First-principles data

Crystal & Symmetry & System & Method & Remark & Result \\
\hline
amorphous La0.4Ta0.36Nb0.24O2.1 & - & - & r²SCAN+rVV10 & a learned potential made the glass & density ρ 6.488 g/cm3; modulus of elasticity 76.173 GPa; mean coordination of the cations 6.396; mean nearest-neighbour bond distance 2.227 Å; ΔE_form -3.318 eV per atom \\
MgZn3 intermetallic & P63/mmc & - & r2SCAN & - & plasma frequency ωp 7.10 eV; vF,rms 11.4 ×10⁵ m/s; ρ0 × λ 11.6 ×10⁻¹⁶ Ω m²; minimum unscreened plasma frequency 7.01 eV; maximum plasma frequency 7.26 eV; ρλ product along the best axis 11.0 ×10⁻¹⁶ Ω m² \\
silver(II) fluoride & Pbcn & - & r²SCAN+rVV10 & - & me* along c 2.2 m_e; me*[010] 9.4 m_e; effective mass of electrons along the crystallographic a axis 27 m_e \\
gallium bismuth antimonide (Ga4Bi3Sb) & P-43m & - & r2SCAN & - & longitudinal wave speed cL in a polycrystal 3.419 km/s; transverse sound velocity vt of the polycrystalline aggregate 1.955 km/s; Debye temperature (elastic) 205.4 K \\
C10H10Cl2N2Si & P-1 & - & r²SCAN+rVV10 & - & ΔEf -0.17 eV per atom \\
CuAu-ordered Ga2AsP & P-4m2 & C on As's site, in the growth that favours it most & r²SCAN with HSE06 band edges & - & midgap formation energy 1.21 eV \\
Ca2Rh3PdSb4 & P-4m2 & - & r2SCAN & - & DOS(EF) (with SOC) 0.51 per eV per atom \\
6H SiC(10-10) with a Cu2ZnSiS4(010) overlayer & - & - & r²SCAN+rVV10 & - & shortest film–substrate distance 1.85 Å \\
LaNdRhIrO6 & P21 & (11-1)-oriented surface & r2SCAN & may be polar & E_surf 1.68 J/m² \\
Y2Ir3CuSi4 & P-4m2 & - & r2SCAN & - & elastic stiffness C11 239 GPa; elastic stiffness C12 117 GPa; elastic stiffness C13 147 GPa; elastic stiffness C33 256 GPa; elastic stiffness C44 71.8 GPa; elastic stiffness C66 26.5 GPa \\
wurtzite indium antimonide & - & hydrogen interstitial (H_i), at the defect's most favorable μ limit & r²SCAN+rVV10 with HSE06 band edges & - & formation energy in the +1 charge state with the Fermi level at the valence band maximum 1.58 eV; formation energy in the 0 charge state with the Fermi level at the valence band maximum 1.95 eV; formation energy in the -1 charge state with the Fermi level at the valence band maximum 2.32 eV \\
YZn5Sb & P4/mmm & - & PBEsol & without LO-TO splitting & highest Γ-point phonon frequency 200 cm^-1 \\